Compound & Symmetry & Theory & Result \\
\hline
CoCuF$_{6}$Ga & P$\bar{3}$1c & HSE & calculated lowest direct bandgap 2.24 eV \\
AsIrTe & P2$_{1}$3 & r²SCAN & calculated lowest direct bandgap 1.62 eV; calculated SOC-corrected band gap 1.03 eV \\
Hf3Te2Se4 & P31m & HSE & calculated lowest direct bandgap 1.70 eV \\
CdNa$_{4}$O$_{3}$ & Imm2 & HSE & calculated lowest direct bandgap 2.65 eV; calculated SOC-corrected band gap 2.62 eV \\
K$_{2}$O$_{3}$SW & C2/m & GW (G₀W₀@r²SCAN) & calculated lowest direct bandgap 6.12 eV; quasiparticle weight at the valence band maximum 0.79; quasiparticle residue at the bottom of the conduction band 0.82; calculated SOC-corrected band gap 6.06 eV; calculated direct band gap with SOC 6.06 eV \\
Cl$_{6}$LiNaPa & P$\bar{3}$1c & r²SCAN+rVV10 & calculated lowest direct bandgap 1.33 eV; calculated SOC-corrected band gap 1.08 eV \\
ordered NiI$_{0.5}$Br$_{1.5}$ & P$\bar{3}$m1 & HSE & calculated lowest direct bandgap 2.93 eV; calculated SOC-corrected band gap 2.52 eV \\
C12H11Cl2N3Zn & P-1 & HSE & calculated lowest direct bandgap 2.07 eV; calculated SOC-corrected band gap 2.01 eV \\